Within r²SCAN, NaAuTe (Pnma) is found to have an electronic permittivity of 7.00. Within LDA, 2H-S₂Sn (P3̄m1, #164) (-1% (0001) biaxial strain) is found to have a volume of 22 Å³/atom. Within r²SCAN+rVV10, trigonal Ca₂NTl₅ (P3̄m1, #164) is found to have a magnetic moment of 0.0 μB/atom. rhombohedral CLu₂Se (R3̄m, #166) was studied in r²SCAN+rVV10, where its density equals 10.02 g/cm³, its cohesive energy equals 6.33 eV/atom and its states at Fermi level equals 0.034 per eV per atom. Ca3SbN (Pm-3m) was studied in r²SCAN, where its electronic permittivity by r2SCAN equals 8.63. Within r²SCAN+rVV10, tetragonal MgRb₂S₄Si (I4̄2d, #122) is found to have a formation energy of -1.3 eV/atom. tetragonal AsFeLaO (double counting: following, kelvin: 600) was studied in PBEsol+DMFT at 600 K, paramagnetic, where its paramagnet's gap by DMFT equals 0.0 eV, its paramagnet's largest lasting local moment along one axis by DMFT equals 2.9 μB and its largest instantaneous local moment along one axis by DMFT equals 3.09 μB. Within PBEsol, tetragonal TaVW₂ (P4/mmm, #123) (constrained to the TaNbW₂ lattice) is found to have a density of states within about 0.2 eV of the Fermi level of 0.850 states/eV per atom, a mean Fermi velocity of 5.350 10⁵ m/s, a Drude plasma energy (mean over directions) of 7.295 eV, a Drude plasma energy (in the basal plane) of 7.276 eV, a Drude plasma energy (along c) of 7.331 eV and a resistivity times mean free path, ρλ (mean over directions) of 6.164 10⁻¹⁶ Ω m². In experiments on bulk CuNbO3 (phase not stated), the band gap is 2.0 eV (approximate). The (100) surface of CuNbO3 (C2/m) (10.2 Å film) was studied in HSE06, where its theoretical band gap equals 2.6 eV. orthorhombic Ge₄Pt₂ThY (Immm, #71) was studied in r²SCAN, where its density equals 10.58 g/cm³, its energy above competing phases equals -29 meV/atom, its cohesive energy equals 5.56 eV/atom and its states at Fermi level equals 0.24 per eV per atom. As measured, F2Zn (P42/mnm) has a band gap of 7.0 eV. Within r²SCAN+U, rutile-type F₂Zn (NSP calculation) is found to have a theoretical band gap of 4.3 eV. orthorhombic Fe₂Mn₂O₅ (Cmcm, #63) was studied in r²SCAN, where its volume equals 10 Å³/atom.